DFT results

Q: What does RPBE give for Ba$_6$Al$_4$(B$_6$O$_{13}$)(B$_6$O$_{14}$)(BO$_3$)$_2$ in P-1?
A: The unit-cell volume is 1539 Å³ and the number of formula units Z is 2.